With r2SCAN, we obtain for intermetallic ScTi2 (#63) a DOS at E_F of 0.38 per eV per atom.
Calculations on Sc4GeC2S (#187) with r2SCAN yield a DOS at E_F of 0.089 per eV per atom.
Calculations on intermetallic BaCu2Ag (#166) with r2SCAN yield a DOS at E_F of 0.41 per eV per atom.
With r2SCAN, we obtain for LaTi2Al20 (Fd-3m) a DOS at E_F of 0.31 per eV per atom.
With r²SCAN+rVV10, we obtain for the tin vanadium telluride SnV4Te8 (#216) a DOS at E_F of 0.38 per eV per atom.
With r2SCAN, we obtain for intermetallic YNi4Zn2 (#139) a DOS at E_F of 0.66 per eV per atom.
Calculations on the barium lanthanum platinum telluride BaLaPtTe3 (#63) with r²SCAN+rVV10 yield a DOS at E_F of 0.50 per eV per atom.
Calculations on Zn2Ga10Sn (Fmmm) with r2SCAN yield a DOS at E_F of 0.37 per eV per atom.
With r2SCAN, we obtain for the lanthanum nickel palladium boride LaNi3PdB (#191) a DOS at E_F of 0.42 per eV per atom.
Calculations on YHg2 (P6/mmm) with r2SCAN yield a DOS at E_F of 0.52 per eV per atom.
With r2SCAN, we obtain for intermetallic PtCu5Au6 (#71) a DOS at E_F of 0.29 per eV per atom.
With r2SCAN, we obtain for intermetallic Cu5Ga2Al (#139) a DOS at E_F of 0.21 per eV per atom.
With r2SCAN, we obtain for intermetallic Ta2Pt9Al (#123) a DOS at E_F of 0.54 per eV per atom.
Calculations on Y6TeS12 (#148) with r2SCAN yield a DOS at E_F of 0.15 per eV per atom.
With r2SCAN, we obtain for Ti2Ta4C3S3 (C2/c) a DOS at E_F of 0.30 per eV per atom.
With r2SCAN, we obtain for the scandium hafnium phosphide ScHfP2 (#141) a DOS at E_F of 0.34 per eV per atom.